First-principles data

| Compound | Symmetry | Method | Remark | Result |
|---|---|---|---|---|
| NiTiGe | Pnma, no. 62 | DFT (PBEsol) | - | unit cell volume (12 atoms) 162.1 Å³ |
| Sn3Rh2 | P-3m1, no. 164 | DFT (r2SCAN) | - | unit cell volume (Z = 1) 97.90 Å³; volume per atom 19.58 Å³ |
| AgPN2 | I-42d | r2SCAN+rVV10 | - | unit cell volume (16 atoms) 174.6 Å³ |
| SnPbAl2Rb2 | P4mm, no. 99 | DFT (r2SCAN) | - | unit cell volume 197.8 Å³; number of atoms in the cell 6; volume per atom 32.97 Å³ |
| ScCu2N2I | I-4m2, no. 119 | DFT (PBEsol) | - | unit cell volume 167.5 Å³; number of atoms in the cell 12 |
| WBi2O7 | P-1, no. 2 | r2SCAN+rVV10 | - | unit cell volume (40 atoms) 559.2 Å³ |
| Cu2Sr | Fd-3m, no. 227 | optPBE-vdW | - | unit cell volume 485.9 Å³; number of atoms in the cell 24; volume per atom 20.25 Å³ |
| AlAuZnTe4 | I-4, no. 82 | PET-OMAD-S (machine-learned potential) | - | unit cell volume 400.0 Å³; number of atoms in the cell 14 |
| Bi2Ba3 | P-3m1, no. 164 | DFT (LDA) | - | unit cell volume (5 atoms) 217.0 Å³ |
| AuNaClI | Pmm2, no. 25 | PBE+D3(BJ) | - | unit cell volume 106.2 Å³; number of formula units Z 1 |
| Heusler MnCo2Ge | - | r2SCAN+D3 | - | unit cell volume (Z = 4) 181.3 Å³ |
| Co2MoHfSi2 | Pmc2_1, no. 26 | DFT (PBE) | - | unit cell volume (Z = 2) 161.6 Å³; volume per atom 13.46 Å³ |
| Al2GaAs2Sb | P3m1, no. 156 | r2SCAN+rVV10 | - | unit cell volume (6 atoms) 148.3 Å³ |
| AlZnSbSe | Pca2_1, no. 29 | r2SCAN+rVV10 | - | unit cell volume 409.8 Å³; number of formula units Z 4 |
| YCu2 | I4/mmm | DFT (r2SCAN) | - | unit cell volume 104.4 Å³; number of formula units Z 2 |
| TiSc2O5 | C2/m, no. 12 | DFT (r2SCAN) | - | unit cell volume 194.1 Å³; number of formula units Z 2 |
| CuLaAs2 | P4/nmm, no. 129 | DFT (r2SCAN) | - | unit cell volume 167.0 Å³; number of atoms in the cell 8 |
| Mg3Ni2Sn3 | Cmcm | DFT (r2SCAN) | - | unit cell volume (32 atoms) 626.2 Å³ |
| TaZrHfN3 | P3m1, no. 156 | PET-MAD-S 1.6 (machine-learned potential) | - | unit cell volume 138.0 Å³; number of atoms in the cell 12 |
| AgCuSc | P4/nmm, no. 129 | DFT (r2SCAN) | - | unit cell volume 100.4 Å³; number of formula units Z 2; volume per atom 16.74 Å³ |
| IrRuCaSi2 | I-4m2, no. 119 | DFT (r2SCAN) | - | unit cell volume 167.7 Å³; number of atoms in the cell 10; volume per atom 16.77 Å³ |
| AlGaTe2 | Cm | rVV10 | doubtful: it relaxed to a cell whose proportions differ from the given one's by over 8% | unit cell volume (24 atoms) 766.2 Å³; volume per atom 31.93 Å³ |
| CoSi (cobalt monosilicide) | Immm, no. 71 | r2SCAN+rVV10 | - | unit cell volume 91.15 Å³; number of atoms in the cell 8 |
| Os5MoSi4 | P4/mmm, no. 123 | DFT (r2SCAN) | - | unit cell volume (Z = 1) 130.7 Å³; volume per atom 13.07 Å³ |